Computed values

## orthorhombic ZnSiN2 (Pna21, No. 33), H at an interstitial site
r²SCAN with HSE06 band edges results
(1+/1−) level relative to the valence band maximum: 3.49 eV
(1+/1−) level's depth below the conduction band minimum: 1.36 eV

## Ga incorporated on Ge or Si sites at the SiO2/Si0.75Ge0.25(001) heterojunction interface, 1.66×10¹⁴ atoms/cm²
HSE06 results
remark: a nearly equal site gives another shift; energies inside the insulator are largely the cost of charging the slab; an idealized interface; this method failed its lab check
energy difference ΔE (Si site in the bulk-like region of Si0.75Ge0.25 minus main interfacial site): 0.08 eV
energy to move the dopant from the main interface site to the Ge site in the third atomic layer of Si0.75Ge0.25: 0.03 eV
energy to move the dopant from the main interface site to the Si site in the third atomic layer of Si0.75Ge0.25: 0.00 eV

## NiY2GeO6 (R-3, No. 148)
r2SCAN results
lowest Γ-point phonon frequency excluding acoustic modes (imaginary reported as negative): 54.02 1/cm

## MgIn2Se4 (P-42m, No. 111)
r2SCAN results
directional harmonic mean hole mass ⟨1/mh*⟩⁻¹: 0.446 m0

## CrPt2Si3 (Pmc21, No. 26)
r2SCAN results
calculated E_gap with SO coupling: 0.00 eV

## CrSi2-type NbGe2, Ge 3d5/2 XPS peak
HSE06 results
EB referred to the Fermi level: 28.88 eV

## Mg6VO8 (Fm-3m, No. 225)
r²SCAN+U results
average atomic basin volume of magnesium from Bader analysis: 4.5 Å^3
average atomic basin volume of vanadium from Bader analysis: 6.5 Å^3
average atomic basin volume of oxygen from Bader analysis: 14.3 Å^3

## MgIn3 (P4/mmm, No. 123)
r2SCAN results
NN Mg–In separation: 3.14 Å
nearest-neighbour In–In distance: 3.32 Å